Simulation summary

formula	space group	method	constant-volume heat capacity (Cv, 50 K) [J/(mol K)]	constant-volume heat capacity (Cv, 100 K) [J/(mol K)]	constant-volume heat capacity (Cv, 200 K) [J/(mol K)]	constant-volume heat capacity (Cv, 298 K) [J/(mol K)]	constant-volume heat capacity (Cv, 600 K) [J/(mol K)]	constant-volume heat capacity (Cv, 1000 K) [J/(mol K)]
InSeTeY	R3m, rhombohedral	r²SCAN+rVV10	54.4	82.0	94.8	97.6	99.2	99.6
KAgF3	Pnma	r2SCAN meta-GGA	37.5	75.5	105.0	114.5	122.0	123.5
CaCoO₁₂P₄	C2/c, monoclinic	r²SCAN+U	45	117	221	284	382	421
SiH2	P21/m	r²SCAN+rVV10	9.0	15.6	28.2	38.1	53.7	63.0